Computed values

formula, symmetry, functional, remark, result
As8Te9, R-3m, r2SCAN with spin–orbit coupling, "The undoped crystal's own electrons and holes change the coefficient by 10 μV/K or more up to 10¹⁹ per cm³ at 300 K, up to 10²⁰ at 600 K and up to 10²⁰ at 900 K, and the second set's often at heavier doping and lower temperature too. Those values, of which some even have their sign reversed, hang on the overlap, and on giving electrons and holes the same relaxation time. r2SCAN can close a real gap. HSE06 gives these bands no gap", Seebeck coefficient along a at zero doping and T = 300 K -26 μV K⁻¹
orthorhombic Ag2SO4, Fddd, r2SCAN with spin–orbit coupling, -, undoped Seebeck coefficient at 900 K -698 μV K⁻¹
GeSe2, Ibam, r2SCAN with spin–orbit coupling, "The undoped crystal's own electrons and holes change the coefficient by 10 μV/K or more up to 10¹⁸ per cm³ at 900 K, and the second set's often at heavier doping and lower temperature too. Those values hang on the gap, and on giving electrons and holes the same relaxation time. r2SCAN usually makes a gap too narrow. HSE06 gives these bands a gap of 1.71 eV", Seebeck coefficient along a at zero doping and T = 600 K -381 μV K⁻¹; Seebeck coefficient along a at zero doping and T = 900 K -292 μV K⁻¹; intrinsic Seebeck coefficient along the b axis at 600 K -578 μV K⁻¹; intrinsic Seebeck coefficient along the b axis at 900 K -469 μV K⁻¹; intrinsic Seebeck coefficient along the c axis at 600 K -499 μV K⁻¹; intrinsic Seebeck coefficient along the c axis at 900 K -359 μV K⁻¹
Tb3WB7, Cmcm, r2SCAN with spin–orbit coupling, "The undoped crystal's own electrons and holes change the coefficient by 10 μV/K or more up to 10²¹ per cm³ at 300 K, up to 10²¹ at 600 K and up to 10²¹ at 900 K, and the second set's often at heavier doping and lower temperature too. Those values, of which some even have their sign reversed, hang on the overlap, and on giving electrons and holes the same relaxation time. r2SCAN can close a real gap. In the DFT code and without spin-orbit coupling, HSE06 gives these bands no gap", intrinsic Seebeck coefficient along the c axis at room temperature -25 μV K⁻¹; intrinsic Seebeck coefficient along the c axis at 600 K -2 μV K⁻¹; intrinsic Seebeck coefficient along the c axis at 900 K 4 μV K⁻¹
α-TiNI, Pmmn, HSE06 with spin–orbit coupling, -, Seebeck coefficient along a at zero doping and T = 300 K 157 μV K⁻¹; Seebeck coefficient along a at zero doping and T = 600 K 116 μV K⁻¹; Seebeck coefficient along a at zero doping and T = 900 K 124 μV K⁻¹; intrinsic Seebeck coefficient along the b axis at room temperature -358 μV K⁻¹; intrinsic Seebeck coefficient along the b axis at 600 K -278 μV K⁻¹; intrinsic Seebeck coefficient along the b axis at 900 K -255 μV K⁻¹
rock salt ErSb, Fm-3m, r2SCAN with spin–orbit coupling, "The undoped crystal's own electrons and holes change the coefficient by 10 μV/K or more up to 10²¹ per cm³ at 300 K, up to 10²¹ at 600 K and up to 10²¹ at 900 K, and the second set's often at heavier doping and lower temperature too. Those values, of which some even have their sign reversed, hang on the overlap, and on giving electrons and holes the same relaxation time. r2SCAN can close a real gap. In the DFT code and without spin-orbit coupling, HSE06 gives these bands no gap", undoped Seebeck coefficient at room temperature -7 μV K⁻¹; undoped Seebeck coefficient at 600 K -13 μV K⁻¹; undoped Seebeck coefficient at 900 K -18 μV K⁻¹
Y3PO3, C2/m, r2SCAN with spin–orbit coupling, -, "S (undoped, highest-σ direction, 900 K) 989 μV K⁻¹; S (undoped, second-best conducting axis, 900 K) -893 μV K⁻¹"
Zn3N2, Ia-3, r2SCAN with spin–orbit coupling, "The undoped crystal's own electrons and holes change the coefficient by 10 μV/K or more up to 10¹⁹ per cm³ at 300 K, up to 10²⁰ at 600 K and up to 10²⁰ at 900 K, and the second set's often at heavier doping and lower temperature too. Those values, of which some even have their sign reversed, hang on the gap, and on giving electrons and holes the same relaxation time. r2SCAN usually makes a gap too narrow. HSE06 gives these bands a gap of 0.93 eV", undoped Seebeck coefficient at room temperature -135 μV K⁻¹; undoped Seebeck coefficient at 600 K -90 μV K⁻¹; undoped Seebeck coefficient at 900 K -75 μV K⁻¹
BaAgAuSe2, Cmme, HSE06 with spin–orbit coupling, -, undoped Seebeck coefficient at 900 K -43 μV K⁻¹
BaNiO3-type BaTiSe3, -, HSE06 with spin–orbit coupling, -, undoped Seebeck coefficient at room temperature -58 μV K⁻¹; undoped Seebeck coefficient at 600 K -34 μV K⁻¹; undoped Seebeck coefficient at 900 K -11 μV K⁻¹
antiperovskite Dy3AlC, -, r2SCAN with spin–orbit coupling, "The undoped crystal's own electrons and holes change the coefficient by 10 μV/K or more up to 10²⁰ per cm³ at 300 K, up to 10²¹ at 600 K and up to 10²¹ at 900 K, and the second set's often at heavier doping and lower temperature too. Those values, of which some even have their sign reversed, hang on the overlap, and on giving electrons and holes the same relaxation time. r2SCAN can close a real gap. In the DFT code and without spin-orbit coupling, HSE06 gives these bands no gap", undoped Seebeck coefficient at room temperature -30 μV K⁻¹; undoped Seebeck coefficient at 600 K -21 μV K⁻¹; undoped Seebeck coefficient at 900 K -18 μV K⁻¹
Ag2GeTe2S, Cmc21, HSE06 with spin–orbit coupling, -, undoped Seebeck coefficient at 600 K -367 μV K⁻¹; undoped Seebeck coefficient at 900 K -187 μV K⁻¹
AgPdRhO4, Imma, r2SCAN with spin–orbit coupling, "The undoped crystal's own electrons and holes change the coefficient by 10 μV/K or more up to 10¹⁸ per cm³ at 300 K, up to 10²⁰ at 600 K and up to 10²¹ at 900 K, and the second set's often at heavier doping and lower temperature too. Those values, of which some even have their sign reversed, hang on the gap, and on giving electrons and holes the same relaxation time. r2SCAN usually makes a gap too narrow. HSE06 gives these bands a gap of 1.21 eV", Seebeck coefficient along a at zero doping and T = 300 K -417 μV K⁻¹; Seebeck coefficient along a at zero doping and T = 600 K -267 μV K⁻¹; Seebeck coefficient along a at zero doping and T = 900 K -205 μV K⁻¹; intrinsic Seebeck coefficient along the b axis at room temperature -170 μV K⁻¹; intrinsic Seebeck coefficient along the b axis at 600 K -156 μV K⁻¹; intrinsic Seebeck coefficient along the b axis at 900 K -114 μV K⁻¹
ordered AlSb0.25As0.75, P-43m, r2SCAN with spin–orbit coupling, "The undoped crystal's own electrons and holes change the coefficient by 10 μV/K or more up to 10¹⁸ per cm³ at 900 K, and the second set's often at heavier doping and lower temperature too. Those values hang on the gap, and on giving electrons and holes the same relaxation time. r2SCAN usually makes a gap too narrow. HSE06 gives these bands a gap of 1.21 eV", undoped Seebeck coefficient at 600 K -294 μV K⁻¹; undoped Seebeck coefficient at 900 K -176 μV K⁻¹
PtS, P4_2/mmc, r2SCAN with spin–orbit coupling, "The undoped crystal's own electrons and holes change the coefficient by 10 μV/K or more up to 10¹⁸ per cm³ at 600 K and up to 10¹⁹ at 900 K, and the second set's often at heavier doping and lower temperature too. Those values, of which some even have their sign reversed, hang on the gap, and on giving electrons and holes the same relaxation time. r2SCAN usually makes a gap too narrow. HSE06 gives these bands a gap of 1.48 eV", Seebeck coefficient along a at zero doping and T = 600 K 136 μV K⁻¹; Seebeck coefficient along a at zero doping and T = 900 K 55 μV K⁻¹; intrinsic Seebeck coefficient along the c axis at 600 K -621 μV K⁻¹; intrinsic Seebeck coefficient along the c axis at 900 K -466 μV K⁻¹
MgBeSn2As4, I-4, HSE06 with spin–orbit coupling, -, undoped Seebeck coefficient at 600 K -419 μV K⁻¹; undoped Seebeck coefficient at 900 K -241 μV K⁻¹
Ba4Hf3S10, I4/mmm, HSE06 with spin–orbit coupling, -, undoped Seebeck coefficient at 900 K -609 μV K⁻¹
orthorhombic Bi2Se3, Pnma, HSE06 with spin–orbit coupling, -, Seebeck coefficient along a at zero doping and T = 600 K -666 μV K⁻¹; Seebeck coefficient along a at zero doping and T = 900 K -430 μV K⁻¹; intrinsic Seebeck coefficient along the b axis at 600 K -290 μV K⁻¹; intrinsic Seebeck coefficient along the b axis at 900 K -214 μV K⁻¹; intrinsic Seebeck coefficient along the c axis at 600 K -294 μV K⁻¹; intrinsic Seebeck coefficient along the c axis at 900 K -207 μV K⁻¹
Rb5InPb8, R-3m, HSE06 with spin–orbit coupling, -, undoped Seebeck coefficient at room temperature -223 μV K⁻¹; undoped Seebeck coefficient at 600 K -75 μV K⁻¹
ordered AgGaSe1.5S0.5, C2, HSE06 with spin–orbit coupling, -, "S (undoped, highest-σ direction, 900 K) -693 μV K⁻¹; S (undoped, second-best conducting axis, 900 K) -672 μV K⁻¹; intrinsic thermopower along the third most conductive direction at 900 K -678 μV K⁻¹"
BiCuSF2, Cmcm, r2SCAN with spin–orbit coupling, -, undoped Seebeck coefficient at 900 K -602 μV K⁻¹
CsPt2Se3, R-3m, r2SCAN with spin–orbit coupling, "The undoped crystal's own electrons and holes change the coefficient by 10 μV/K or more up to 10¹⁹ per cm³ at 900 K, and the second set's often at heavier doping and lower temperature too. Those values, of which some even have their sign reversed, hang on the gap, and on giving electrons and holes the same relaxation time. r2SCAN usually makes a gap too narrow. HSE06 gives these bands a gap of 1.59 eV", undoped Seebeck coefficient at 600 K -660 μV K⁻¹; undoped Seebeck coefficient at 900 K -486 μV K⁻¹
LaAg5F8, I-4m2, r2SCAN with spin–orbit coupling, "The undoped crystal's own electrons and holes change the coefficient by 10 μV/K or more up to 10¹⁹ per cm³ at 900 K, and the second set's often at heavier doping and lower temperature too. Those values hang on the gap, and on giving electrons and holes the same relaxation time. r2SCAN usually makes a gap too narrow. HSE06 gives these bands a gap of 2.62 eV; The holes are so heavy that they may hop rather than move in bands, which the calculation assumes", Seebeck coefficient along a at zero doping and T = 900 K -646 μV K⁻¹; intrinsic Seebeck coefficient along the c axis at 900 K -696 μV K⁻¹
TlTbTe2, R-3m, HSE06 hybrid DFT, -, Seebeck coefficient along a at zero doping and T = 600 K 26 μV K⁻¹; Seebeck coefficient along a at zero doping and T = 900 K -18 μV K⁻¹; intrinsic Seebeck coefficient along the c axis at 600 K 773 μV K⁻¹; intrinsic Seebeck coefficient along the c axis at 900 K 543 μV K⁻¹
BiInSe2, C2/m, HSE06 with spin–orbit coupling, -, intrinsic thermopower along the third most conductive direction at room temperature -4 μV K⁻¹; intrinsic thermopower along the third most conductive direction at 600 K -16 μV K⁻¹; intrinsic thermopower along the third most conductive direction at 900 K -33 μV K⁻¹
spinel ZnSc2S4, -, r2SCAN with spin–orbit coupling, "The undoped crystal's own electrons and holes change the coefficient by 10 μV/K or more up to 10¹⁸ per cm³ at 900 K, and the second set's often at heavier doping and lower temperature too. Those values hang on the gap, and on giving electrons and holes the same relaxation time. r2SCAN usually makes a gap too narrow. HSE06 gives these bands a gap of 1.53 eV", undoped Seebeck coefficient at 600 K -320 μV K⁻¹; undoped Seebeck coefficient at 900 K -194 μV K⁻¹
Cd2P3Cl, C2/c, r2SCAN with spin–orbit coupling, -, "S (undoped, highest-σ direction, 900 K) -176 μV K⁻¹; S (undoped, second-best conducting axis, 900 K) -544 μV K⁻¹; intrinsic thermopower along the third most conductive direction at 900 K -231 μV K⁻¹"
BaMg4Ge3, P4/mmm, HSE06 with spin–orbit coupling, -, Seebeck coefficient along a at zero doping and T = 300 K 43 μV K⁻¹; Seebeck coefficient along a at zero doping and T = 600 K 44 μV K⁻¹; Seebeck coefficient along a at zero doping and T = 900 K 37 μV K⁻¹; intrinsic Seebeck coefficient along the c axis at 600 K 19 μV K⁻¹; intrinsic Seebeck coefficient along the c axis at 900 K 15 μV K⁻¹
BaAlGeF, P4/nmm, HSE06 with spin–orbit coupling, -, Seebeck coefficient along a at zero doping and T = 300 K 16 μV K⁻¹; Seebeck coefficient along a at zero doping and T = 600 K 34 μV K⁻¹; Seebeck coefficient along a at zero doping and T = 900 K 39 μV K⁻¹
Sb2Se3, C2/m, HSE06 with spin–orbit coupling, -, "S (undoped, highest-σ direction, 600 K) -383 μV K⁻¹; S (undoped, highest-σ direction, 900 K) -383 μV K⁻¹; S (undoped, second-best conducting axis, 600 K) -373 μV K⁻¹; S (undoped, second-best conducting axis, 900 K) -238 μV K⁻¹; intrinsic thermopower along the third most conductive direction at 600 K 56 μV K⁻¹; intrinsic thermopower along the third most conductive direction at 900 K 69 μV K⁻¹"
KSb2, C2/m, HSE06 with spin–orbit coupling, -, undoped Seebeck coefficient at 600 K -272 μV K⁻¹; undoped Seebeck coefficient at 900 K -194 μV K⁻¹
Cu3NbO4, I-42m, r2SCAN with spin–orbit coupling, "The undoped crystal's own electrons and holes change the coefficient by 10 μV/K or more up to 10²¹ per cm³ at 300 K, up to 10²¹ at 600 K and up to 10²¹ at 900 K, and the second set's often at heavier doping and lower temperature too. Those values, of which some even have their sign reversed, hang on the overlap, and on giving electrons and holes the same relaxation time. r2SCAN can close a real gap. HSE06 gives these bands a gap of 1.35 eV", undoped Seebeck coefficient at room temperature -39 μV K⁻¹; undoped Seebeck coefficient at 600 K -71 μV K⁻¹; undoped Seebeck coefficient at 900 K -85 μV K⁻¹